First-principles data

Compound, Space group, Functional, Result
rhombohedral Na4Sc3PaSe8, "R-3m, #166", r²SCAN, DOS at EF 0.52 per eV per atom
Pd5In2, Pnma, r²SCAN, mean atomic volume 16.2 Å3/atom
tetragonal Cu2InGaSe4, "I-4, #82", r²SCAN, mean αL (1000 K) 10.0 ppm/°C; mean αL (1300 K) 10.1 ppm/°C
monoclinic Se2S, "P21, #4", r2SCAN+rVV10, elastic stiffness C44 8.6 GPa; elastic stiffness C55 9.1 GPa; elastic stiffness C66 4.3 GPa; elastic stiffness C15 -0.4 GPa; elastic stiffness C25 1.3 GPa; elastic stiffness C35 2.5 GPa